Computed values

Ru$_2$MoNb$_3$ (space group Cmmm)
functional: PET-OMAD-S (machine-learned potential)
ΔH$_f$: -0.22 eV per atom

HfNpLi$_2$O$_6$ (space group P2$_1$/c)
functional: DFT-r2SCAN
nearest-neighbour Li–O distance: 1.97 Å
nearest-neighbour Np–O distance: 2.05 Å
nearest-neighbour Hf–O distance: 2.08 Å

ThCu$_2$Tl$_2$Se$_4$ (space group C2/m)
functional: r²SCAN+rVV10
b-axis hole mass m$_h$,b: 0.66 m0
hole band mass in a direction inclined at 12° to [100]: 3.4 m0
effective mass of holes at 12° to the ab-plane normal: 10 m0

TiWSi$_3$C$_5$ (space group P3m1), -0.8% [11$\bar{2}$0] uniaxial strain
functional: SevenNet-l3i5 (machine-learned potential)
lowest zone-center optical phonon frequency (negative if imaginary): 54.52 cm^-1